Simulation summary

[DFT (r2SCAN)] Fe2RuV (F-43m, #216): DOS at the Fermi level = 0.36 per eV per atom
[DFT (r2SCAN)] NbRh6W (P-6m2, #187): DOS at the Fermi level = 0.61 per eV per atom
[DFT (r2SCAN)] Ni2P2SrY (P-3m1, #164): DOS at the Fermi level = 0.29 per eV per atom
[DFT (r2SCAN)] HfNiRuAl (F-43m): DOS at the Fermi level = 0.57 per eV per atom
[DFT (r2SCAN)] Ge6Ru7Sc4 (Im-3m, #229): DOS at the Fermi level = 0.67 per eV per atom
[DFT (r2SCAN)] YRh7 (Fm-3m): DOS at the Fermi level = 0.87 per eV per atom
[DFT (r2SCAN)] Cu2Pd5Pt5 (C2/m, #12): DOS at the Fermi level = 1.21 per eV per atom
[DFT (r2SCAN)] CuGe4La2Mn3 (P-4m2, #115): DOS at the Fermi level = 0.53 per eV per atom
[DFT (r2SCAN)] CaHfN4Zr2 (Imma, #74): DOS at the Fermi level = 0.22 per eV per atom
[DFT (r2SCAN)] AlGaRh2 (P4/mmm, #123): DOS at the Fermi level = 0.27 per eV per atom
[DFT (r2SCAN)] HfVCo (Amm2): DOS at the Fermi level = 0.82 per eV per atom
[DFT (r2SCAN)] LaRh4Y (F-43m, #216): DOS at the Fermi level = 0.44 per eV per atom
[DFT (r2SCAN)] Mg14NbZn (P-6m2, #187): DOS at the Fermi level = 0.42 per eV per atom
[DFT (r2SCAN)] BaOs4Sb12 skutterudite: DOS at the Fermi level = 0.75 per eV per atom
[r2SCAN+rVV10] O7Pu2Tl3 (Cmmm, #65): DOS at the Fermi level = 0.30 per eV per atom
[DFT (r2SCAN)] LaNi9Si4 (I4/mcm, #140): DOS at the Fermi level = 0.68 per eV per atom
[DFT (r2SCAN)] Ir8Ni (I4/mmm, #139): DOS at the Fermi level = 1.06 per eV per atom
[DFT (r2SCAN)] Sr2Zn17 (R-3m, #166): DOS at the Fermi level = 0.32 per eV per atom
[DFT (r2SCAN)] In2LaPd5 (Immm, #71): DOS at the Fermi level = 0.39 per eV per atom
[DFT (r2SCAN)] SrBiRhO6 (P-31c): DOS at the Fermi level = 0.28 per eV per atom
[DFT (r2SCAN)] Au3Ba6Ni (P21/c, #14): DOS at the Fermi level = 0.63 per eV per atom
[DFT (r2SCAN)] AlBaCu (Pnma, #62): DOS at the Fermi level = 0.18 per eV per atom
[DFT (r2SCAN)] HfCo6As4 (P-6m2): DOS at the Fermi level = 0.32 per eV per atom
[DFT (r2SCAN)] Mn4RuW (F-43m, #216): DOS at the Fermi level = 0.80 per eV per atom
[DFT (r2SCAN)] Ga4IrPtY2 (Amm2, #38): DOS at the Fermi level = 0.47 per eV per atom
[DFT (r2SCAN)] C3NSc8 (R-3m, #166): DOS at the Fermi level = 0.41 per eV per atom
[DFT (r2SCAN)] Au6Cu3Zn2 (P-1, #2): DOS at the Fermi level = 0.27 per eV per atom
[DFT (r2SCAN)] Hf6RuRh5 (Cmmm): DOS at the Fermi level = 0.83 per eV per atom
[DFT (r2SCAN)] Ca2Ni3P4Zn (P-4m2, #115): DOS at the Fermi level = 0.31 per eV per atom
[DFT (r2SCAN)] Au3Fe2Pd4 (C2/m, #12): DOS at the Fermi level = 0.65 per eV per atom
[DFT (r2SCAN)] N2PTi4 (Cmcm, #63): DOS at the Fermi level = 0.60 per eV per atom
[DFT (r2SCAN)] CoCrRh (Cmcm, #63): DOS at the Fermi level = 0.84 per eV per atom